compound & space group & system & method & result \\
\hline
LiAuTe & F-43m & - & DFT (LDA) & lowest optical phonon frequency at Γ (imaginary shown as negative) 105.2 cm-1 \\
MoZnSrBaO$_{6}$ & F-43m, no. 216 & - & SevenNet-0 (machine-learned potential) & lowest optical phonon frequency at Γ (imaginary shown as negative) -94.44 cm-1 \\
C$_{3}$H$_{9}$ClPb & P2$_{1}$/m, no. 11 & - & rVV10 & lowest optical phonon frequency at Γ (imaginary shown as negative) 13.22 cm-1 \\
ScSbO$_{4}$ & Cmmm, no. 65 & - & DFT (LDA) & lowest optical phonon frequency at Γ (imaginary shown as negative) 114.6 cm-1 \\
spinel cadmium indate & Fd-3m, no. 227 & +2% biaxial (110) strain at constant perpendicular cell length & DFT-PBEsol & lowest optical phonon frequency at Γ (imaginary shown as negative) 82.94 cm-1 \\
WMo$_{3}$O$_{12}$ & P1, no. 1 & ε$_{biax}$ = -3% in the (001) plane & DFT-r2SCAN & lowest optical phonon frequency at Γ (imaginary shown as negative) 79.35 cm-1; average electronic part of the relative permittivity 5.687; directionally averaged long-wavelength refractive index 2.385 \\
As$_{2}$SSe$_{2}$ & R-3m, no. 166 & - & MACE-MPA-0+D3(BJ) (machine-learned potential) & lowest optical phonon frequency at Γ (imaginary shown as negative) 65.28 cm-1 \\
Ga$_{2}$In$_{4}$P$_{3}$Sb$_{3}$ & Pmm2, no. 25 & - & PET-MAD-S 1.6 (machine-learned potential) & lowest optical phonon frequency at Γ (imaginary shown as negative) 33.20 cm-1; average lattice thermal conductivity at 300 K 9.417 W/m-K; lattice thermal conductivity (κ$_{xx}$ + κ$_{yy}$ + κ$_{zz}$)/3 at 300 K with one isotope per element 9.485 W/m-K \\
NiPt$_{2}$YB & P4/mmm, no. 123 & - & optB88-vdW & lowest optical phonon frequency at Γ (imaginary shown as negative) -91.84 cm-1 \\
B2 MgAu & - & +2.25% biaxial (001) strain at constant perpendicular cell length & MACE-MPA-0 (machine-learned potential) & lowest optical phonon frequency at Γ (imaginary shown as negative) 162.5 cm-1 \\
YInSc$_{2}$N$_{4}$ & P2/m, no. 10 & - & DFT (LDA) & lowest optical phonon frequency at Γ (imaginary shown as negative) 116.3 cm-1 \\
ZnHgCdMgS$_{4}$ & Pm, no. 6 & - & DFT-r2SCAN & lowest optical phonon frequency at Γ (imaginary shown as negative) 31.99 cm-1 \\
zinc silicon nitride & I-42d, no. 122 & ε$_{biax}$ = +2.4% in the (001) plane & DFT-PBEsol & lowest optical phonon frequency at Γ (imaginary shown as negative) 176.2 cm-1; average electronic part of the relative permittivity 5.288; average lattice thermal conductivity at 300 K 40.50 W/m-K; phonon thermal conductivity κ$_{ph}$ in the plane normal to c at 300 K 39.44 W/m-K; lattice thermal conductivity in the c direction at 300 K 42.64 W/m-K; lattice thermal conductivity (κ$_{xx}$ + κ$_{yy}$ + κ$_{zz}$)/3 at 300 K with one isotope per element 42.11 W/m-K \\
CuIr$_{2}$Ag & P4/mmm, no. 123 & - & PET-OMat-S (machine-learned potential) & lowest optical phonon frequency at Γ (imaginary shown as negative) 65.22 cm-1 \\
AlInBeTeSe$_{3}$ & P1, no. 1 & at a pressure of 1.5 GPa & DFT-PBEsol & lowest optical phonon frequency at Γ (imaginary shown as negative) 65.26 cm-1 \\
Ga7NAs6 & R3 & - & DFT-PBEsol & lowest optical phonon frequency at Γ (imaginary shown as negative) 80.39 cm-1 \\
CdHgO2 & P63/mmc & - & MACE-MPA-0 (machine-learned potential) & lowest optical phonon frequency at Γ (imaginary shown as negative) 19.71 cm-1 \\
B$_{3}$Al$_{4}$P$_{3}$As$_{4}$ & R3m, no. 160 & - & PET-OMAD-S (machine-learned potential) & lowest optical phonon frequency at Γ (imaginary shown as negative) 45.38 cm-1; average lattice thermal conductivity at 300 K 23.87 W/m-K; phonon thermal conductivity κ$_{ph}$ in the plane normal to c at 300 K 30.28 W/m-K; lattice thermal conductivity in the c direction at 300 K 11.04 W/m-K; lattice thermal conductivity (κ$_{xx}$ + κ$_{yy}$ + κ$_{zz}$)/3 at 300 K with one isotope per element 24.02 W/m-K \\
V$_{3}$Li$_{2}$NaO$_{6}$ & Cm, no. 8 & - & DFT-r2SCAN & lowest optical phonon frequency at Γ (imaginary shown as negative) 216.5 cm-1 \\
Al$_{3}$AgSc$_{4}$ & I4/mmm, no. 139 & - & DFT-HSE06 & lowest optical phonon frequency at Γ (imaginary shown as negative) 62.80 cm-1 \\
TiSi$_{3}$C$_{4}$ & Amm2, no. 38 & ε$_{biax}$ = +2% in the (001) plane & DFT-PBEsol & lowest optical phonon frequency at Γ (imaginary shown as negative) 194.5 cm-1; average lattice thermal conductivity at 300 K 113.2 W/m-K; lattice thermal conductivity (κ$_{xx}$ + κ$_{yy}$ + κ$_{zz}$)/3 at 300 K with one isotope per element 124.4 W/m-K \\
CuAg$_{9}$ & P4/m, no. 83 & - & PET-OMAD-S (machine-learned potential) & lowest optical phonon frequency at Γ (imaginary shown as negative) 83.88 cm-1 \\
C49 titanium disilicide & Cmcm, no. 63 & - & vdW-DF2 & lowest optical phonon frequency at Γ (imaginary shown as negative) 160.9 cm-1 \\
NiRh$_{2}$V & P4/mmm, no. 123 & fixed TiRh$_{2}$Ni cell & SevenNet-l3i5 (machine-learned potential) & lowest optical phonon frequency at Γ (imaginary shown as negative) 18.10 cm-1 \\